Formula	Space group	Theory	Formation energy [eV per atom]
cubic Sc2MgGa	Fm-3m	r2SCAN meta-GGA	-0.37
tetragonal GeSb2S4	I-4m2	r2SCAN+rVV10	-0.21